Mn2 Pt1 Ti1 (space group P4/mmm, No. 123), neutral V_{Mn} center, under manganese-rich conditions by r2SCAN => unrelaxed formation energy 2.08 eV, change of net moment -3.2 μB
n = 2 Ruddlesden–Popper Sr3Ti2O7, neutral V_{O} center, 2b site (0, 0, 0.5), under O-rich conditions by r2SCAN => unrelaxed formation energy 6.27 eV, change of net moment 0.0 μB
Ba1 F1 P1 Zn1 (space group P4/nmm, No. 129), neutral V_{Ba} center, under barium-rich conditions by r2SCAN => unrelaxed formation energy 6.65 eV, change of net moment 0.0 μB
WMo (space group Fd-3m), neutral Mo vacancy, Mo-rich by r2SCAN => unrelaxed formation energy 3.38 eV, change of net moment 0.0 μB
Co1 Mn1 P1 (space group Pnma, No. 62), neutral V_{P} center, under phosphorus-rich conditions by r2SCAN => unrelaxed formation energy 3.96 eV, change of net moment 4.6 μB
scheelite-type ScVO4 (space group I41/a), neutral V vacancy, V-rich by r2SCAN => unrelaxed formation energy 16.39 eV, change of net moment 1 μB
Ga2 Si1 Te1 (space group I-42d, No. 122), neutral V_{Te} center, under tellurium-rich conditions by r²SCAN+rVV10 => unrelaxed formation energy 3.72 eV, change of net moment 0.0 μB